formula; symmetry; theory; remark; result
tetragonal WEuO₂N; P4/mmm; r²SCAN; -; "conventional cell volume 62.15 Å³; number of formula units Z 1"
tetragonal Pt₅ScGe; P4/mmm; r²SCAN; -; "conventional cell volume 112.8 Å³; number of formula units Z 1"
GaAl3SbAs3; P3m1; r²SCAN; -; "conventional cell volume 195.5 Å³; number of formula units Z 1; volume per atom 24.43 Å³"
VWSn; P4/nmm; r²SCAN; -; "conventional cell volume 112.9 Å³; number of atoms in the cell 6"
LiPb2; I41/amd; r²SCAN; -; "conventional cell volume 638.4 Å³; number of formula units Z 8"
tetragonal SnAlFe; I4mm; DFT-LDA; -; "conventional cell volume 88.26 Å³; number of atoms in the cell 6"
orthorhombic VB₄; Immm; GGA-PBEsol; -; "conventional cell volume 77.16 Å³; number of formula units Z 2; volume per atom 7.716 Å³"
trigonal Bi₄GeTe₇; P3̄m1; r2SCAN+D4; -; conventional cell volume (Z = 1) 406.3 Å³
orthorhombic SnCsI₃; Pnma; r²SCAN; -; "conventional cell volume 945.6 Å³; number of formula units Z 4; volume per atom 47.28 Å³"
hexagonal Al₃Ag₂La; P6/mmm; HSE; -; conventional cell volume (Z = 1) 119.7 Å³
BaTaAs2; P63/mmc; SevenNet-l3i5 (machine-learned potential); -; "conventional cell volume (Z = 2) 204.0 Å³; volume per atom 25.50 Å³"
monoclinic MoP₂O₇; C2; r2SCAN+U; -; "conventional cell volume (20 atoms) 241.6 Å³; volume per atom 12.08 Å³"
Na2CO3; P63/mcm; PET-MAD-S 1.6 (machine-learned potential); -; "conventional cell volume (Z = 2) 128.3 Å³; volume per atom 10.69 Å³"
monoclinic MgNaCsTe₂; C2/m; r2SCAN+rVV10; -; "conventional cell volume 753.4 Å³; number of atoms in the cell 20; volume per atom 37.67 Å³"
monoclinic Ba₂C₂Br; C2/c; r²SCAN; -; conventional cell volume (Z = 4) 561.1 Å³
monoclinic CuLa₃O₆; P2/m; GGA-PBEsol; -; conventional cell volume (10 atoms) 144.8 Å³
tetragonal RhRb₂Br₂Cl₄; I4/mmm; r2SCAN+rVV10; -; "conventional cell volume 488.3 Å³; number of formula units Z 2"
tetragonal CuCdCl₄; I4̄; GGA-PBEsol; -; conventional cell volume (Z = 2) 324.2 Å³
trigonal ordered Ga₀.₅Al₀.₅N; P3m1; BEEF-vdW; -; "conventional cell volume (4 atoms) 45.04 Å³; volume per atom 11.26 Å³"
CoNiB2; Pmc21; PET-OMat-S (machine-learned potential); -; "conventional cell volume 63.05 Å³; number of atoms in the cell 8; volume per atom 7.881 Å³"
CrS; P63/mmc; GGA-PBEsol; not the ground state; "conventional cell volume 53.64 Å³; number of formula units Z 2"
AlHf4N3; P63/mmc; r²SCAN; -; "conventional cell volume 217.8 Å³; number of formula units Z 2; volume per atom 13.61 Å³"
hexagonal MoTiN₂; P6̄m2; optB88-vdW; -; "conventional cell volume 39.32 Å³; number of atoms in the cell 4"
rhombohedral AlIn; R3̄m; GGA-PBEsol; -; "conventional cell volume (hexagonal axes) 127.2 Å³; number of formula units Z 3"
orthorhombic NiSiP₂; Ima2; GGA-PBEsol; -; "conventional cell volume 531.6 Å³; number of formula units Z 8"
ScCu3ZnIn; R3m; r²SCAN; -; "conventional cell volume (hexagonal axes) 267.8 Å³; number of atoms in the cell 18"
orthorhombic CuRb₂Cl₄; Cmce; GGA-PBE; -; conventional cell volume (28 atoms) 846.4 Å³
LaBa2NbO6; Amm2; GGA-PBE; -; "conventional cell volume 368.6 Å³; number of atoms in the cell 20"
monoclinic InAg₂Li₄; C2/m; r2SCAN+rVV10; -; "conventional cell volume (14 atoms) 237.4 Å³; volume per atom 16.96 Å³"
tetragonal Mg₄La₃Sr; P4/mmm; mBEEF; -; "conventional cell volume (8 atoms) 256.6 Å³; volume per atom 32.08 Å³"
Pb2SSe; R-3m; GGA-PBE; -; "conventional cell volume (hexagonal axes) 341.1 Å³; number of formula units Z 3; volume per atom 28.42 Å³"
monoclinic TiHf₅N₅; C2/m; r²SCAN; -; "conventional cell volume 269.5 Å³; number of atoms in the cell 22"